Computed values

According to PBEsol+DMFT, monoclinic NbVCN (C2/m) (under an applied pressure of 12 GPa) has an electronic specific heat coefficient C_el/T of 4.232 mJ/(mol K²).
According to PBEsol+DMFT, beta-Mo2N (uniaxially strained by +2.4% along [110]) has an electronic specific heat coefficient C_el/T of 5.835 mJ/(mol K²).
At the PBEsol+DMFT level, WV3C4 (Amm2) (on the lattice of WSi3C4) shows an electronic specific heat coefficient C_el/T of 16.904 mJ/(mol K²).
At the r2SCAN meta-GGA level, TbHg (Pm-3m) (remark: 4f levels left out) shows a distance to the convex hull of 0.0 meV atom⁻¹, a DOS at the Fermi level of 0.81 per eV per atom, a Sommerfeld parameter γ from the bare DOS at E_F of 3.82 mJ/(mol K²), a volumetric mass density of 11.72 g/cm3 and a formation energy E_f calculated with spin–orbit coupling (SOC) of -0.617 eV/atom.
At the r2SCAN meta-GGA level, tetragonal Ga2Nb (I4_1/amd) shows a distance to the convex hull of 39 meV atom⁻¹, an E_coh of 4.38 eV/atom, a DOS at the Fermi level of 0.34 per eV per atom, a Sommerfeld parameter γ from the bare DOS at E_F of 2.37 mJ/(mol K²) and a volumetric mass density of 7.99 g/cm3.
At the r2SCAN+rVV10 level, orthorhombic UPtTlSe3 (Cmcm) shows a distance to the convex hull of 48 meV atom⁻¹, an E_coh of 4.70 eV/atom, a DOS at the Fermi level of 0.40 per eV per atom, a Sommerfeld parameter γ from the bare DOS at E_F of 5.70 mJ/(mol K²), a volumetric mass density of 9.64 g/cm3 and a formation energy E_f calculated with spin–orbit coupling (SOC) of -0.906 eV/atom.
According to r2SCAN meta-GGA, amorphous Ca68Zr20B7P5 (at.%) (remark: a learned potential made the glass; the alloy has partly unmixed) has a DOS at the Fermi level of 1 per eV per atom and a bare Sommerfeld coefficient of 2.9 ×10⁻⁴ k_B/K per atom.
At the r2SCAN meta-GGA level, Sr2PtCu3Sb4 (P-4m2) shows a distance to the convex hull of 99 meV atom⁻¹, an E_coh of 3.67 eV/atom, a DOS at the Fermi level of 0.37 per eV per atom, a Sommerfeld parameter γ from the bare DOS at E_F of 8.6 mJ/(mol K²), a volumetric mass density of 7.68 g/cm3 and a formation energy E_f calculated with spin–orbit coupling (SOC) of -0.551 eV/atom.
According to r2SCAN meta-GGA, MgPd7As2Te2 (I4/mmm) has a distance to the convex hull of 74 meV atom⁻¹, an E_coh of 3.81 eV/atom, a DOS at the Fermi level of 0.41 per eV per atom, a Sommerfeld parameter γ from the bare DOS at E_F of 11.6 mJ/(mol K²), a volumetric mass density of 8.53 g/cm3 and a formation energy E_f calculated with spin–orbit coupling (SOC) of -0.415 eV/atom.
At the r2SCAN meta-GGA level, Ag3AuIn8 (Pm-3m) shows a direction-averaged CLTE at 300 K of 21.93 ×10⁻⁶ K⁻¹, a Grüneisen coefficient at a temperature of 300 K of 2.214, an isobaric heat capacity at 300 K of 309.6 J/(mol K) and a S at 298.15 K of 569.6 J/(mol K).
At the PBEsol+DMFT level, WC-type RuB shows an electronic specific heat coefficient C_el/T of 1.388 mJ/(mol K²).
At the PBEsol+DMFT level, orthorhombic V2TaGe6 (C222) shows an electronic specific heat coefficient C_el/T of 18.360 mJ/(mol K²).